Simulation summary

When Hf2Zr2C3 (C2/m) is calculated with DFT-r2SCAN (remark: metallic, and in good metals electrons carry most of the heat), the electronic thermal conductivity by Wiedemann Franz at 300 K is 31 W/(m K), the bulk over shear modulus is 1.37, the longitudinal sound speed is 6.24 km/s, the transverse sound speed is 3.80 km/s, the mean sound speed is 4.19 km/s, the Debye temperature is 511 K and the minimum lattice thermal conductivity is 1.3 W/(m K). We ran DFT-r2SCAN on cubic AlV2Se4 (Fd-3m) and found that its electrons per atom (filled shells, Al 3p) is 1.6, its electrons per atom (filled shells, V 3d) is 3.7, its band centre from the Fermi level (filled shells, V 3d) is -1.36 eV, its electrons per atom (filled shells, Se 4p) is 4.7 and its band centre from the Fermi level (filled shells, Se 4p) is -3.29 eV. We ran DFT-r2SCAN on monoclinic Ta2Mo2C3 (C2/m) and found that its elastic constant (C46) is -13.6 GPa. When MgSiO3 post-perovskite (Cmcm) (300 K) is calculated with DFT-r2SCAN, the lattice thermal conductivity (a) is 25 W/(m K), the lattice thermal conductivity (b) is 9.5 W/(m K) and the lattice thermal conductivity (c) is 16 W/(m K). When MgSiO3 (enstatite, Pbca) is measured, the thermal conductivity is 4.47 W/(m K) (293 K). We ran DFT-r2SCAN on a trigonal YbAl2Ge2(10-10) slab (P-3m1) (Yb-terminated, with AlGe beneath) and found that its work function is 2.93 eV. When monoclinic Sc6SbAs3Se2 (C2) is calculated with vdW-DF2, the density of states within about 0.4 eV of the Fermi level is 0.477 states/eV per atom. When Rb2NpCl4F2 (C2/m) is calculated with r2SCAN+rVV10, the energy above hull is 16 meV/atom, the cohesive energy is 4.29 eV/atom and the density is 4.15 g/cm³. We ran DFT-r2SCAN on tetragonal Ba2HfZrN4 (P4mm) (remark: signs depend on the cell's orientation) and found that its Pockels coefficient (r51) is 1.68 pm/V, its Pockels coefficient (r33) is -0.98 pm/V and its Pockels coefficient (r13) is 0.67 pm/V. When amorphous In16Ge6Te61Se17 is calculated with DFT-r2SCAN (remark: a learned potential made the glass), the static dielectric constant is 24.987. When rhombohedral Al7PAs4Sb2 (R3m) is calculated with AM05, the calculated band gap is 0.58 eV. When orthorhombic NdBO3 is calculated with DFT-r2SCAN, the mean Bader charge (Nd) is 2.31 e, the mean Bader charge (B) is 2.40 e and the mean Bader charge (O) is -1.57 e. We ran DFT-r2SCAN on Hf4Mn3Ir (Pmmm) and found that its states at Fermi level with spin-orbit coupling is 1.07 per eV per atom and its cohesive energy with spin-orbit coupling is 5.32 eV/atom.